Computed values

When Ag8GaZn2 [C2/m] is calculated with DFT-r2SCAN, the ΔE_hull is 22 meV per atom, the E_coh is 2.62 eV atom⁻¹, the DOS at EF is 0.26 per eV per atom, the γ_band is 6.6 mJ/(mol K²) and the mass per unit volume is 9.70 g/cm3.

When K2RhCl6 [Fm-3m] is calculated with r2SCAN+rVV10, the ΔE_hull is 0.0 meV per atom, the E_coh is 3.23 eV atom⁻¹, the DOS at EF is 0.61 per eV per atom, the γ_band is 12.87 mJ/(mol K²) and the mass per unit volume is 2.98 g/cm3.

When Cu3Ga8Mg3 [Immm] is calculated with DFT-r2SCAN, the ΔE_hull is 31 meV per atom, the E_coh is 2.95 eV atom⁻¹, the DOS at EF is 0.20 per eV per atom, the γ_band is 6.7 mJ/(mol K²) and the mass per unit volume is 5.98 g/cm3.

We ran DFT-r2SCAN on BaCePb [P4/nmm] and found that its ΔE_hull is 15 meV per atom, its E_coh is 3.59 eV atom⁻¹, its DOS at EF is 0.56 per eV per atom, its γ_band is 3.93 mJ/(mol K²), its mass per unit volume is 6.71 g/cm3 and its ΔEf with SOC is -0.664 eV atom⁻¹.

We ran DFT-r2SCAN on Ag2Zn [C2/c] and found that its ΔE_hull is 21 meV per atom, its E_coh is 2.42 eV atom⁻¹, its DOS at EF is 0.25 per eV per atom, its γ_band is 1.74 mJ/(mol K²) and its mass per unit volume is 9.61 g/cm3.

When CaNbRh [P4/nmm] is calculated with r2SCAN+rVV10, the ΔE_hull is 44 meV per atom, the E_coh is 5.24 eV atom⁻¹, the DOS at EF is 0.53 per eV per atom, the γ_band is 3.78 mJ/(mol K²) and the mass per unit volume is 6.17 g/cm3.

We ran DFT-r2SCAN on GePPt5 [P4/mmm] and found that its ΔE_hull is 104 meV per atom, its E_coh is 5.40 eV atom⁻¹, its DOS at EF is 0.39 per eV per atom, its γ_band is 6.44 mJ/(mol K²), its mass per unit volume is 16.72 g/cm3 and its ΔEf with SOC is -0.258 eV atom⁻¹.

When AlIrSi [Amm2] is calculated with DFT-r2SCAN, the ΔE_hull is 79 meV per atom, the E_coh is 5.79 eV atom⁻¹, the DOS at EF is 0.26 per eV per atom, the γ_band is 1.83 mJ/(mol K²), the mass per unit volume is 9.45 g/cm3 and the ΔEf with SOC is -0.647 eV atom⁻¹.